With MACE-MPA-0 (machine-learned potential), we obtain for TiSi3C4 in R3m a ΔH_f of -0.17 eV/atom.
Calculations on NaSr3TaO6 in R-3c (at 600 K) with DFT-r2SCAN yield a 100 × F_cubic/F_harmonic at classical thermal displacements of 23, a Γ_4ph as a percentage of Γ_total for heat-carrying phonons of 13 and a percentage of κ_lat carried by phonon coherences of 24.
Calculations on Nb3ICl7 in P3m1 with r2SCAN+rVV10 yield a principal component of the electric field gradient at the niobium site of 3.32 ×10²¹ V/m², an asymmetry parameter η of the Nb EFG tensor of 0.74, a Nb quadrupolar coupling constant C_Q (absolute value) of 25.7 MHz, a highest zero-field quadrupole resonance frequency of the Nb nuclei of 4.08 MHz, a principal component of the electric field gradient at the iodine site of 17.7 ×10²¹ V/m² and an asymmetry parameter η of the I EFG tensor of 0.00.
Calculations on NbAu in Cmme with DFT-r2SCAN yield a DOS within ~0.2 eV of E_F of 0.633 states/eV per atom and a Fermi-surface average of v_F of 5.253 10⁵ m/s.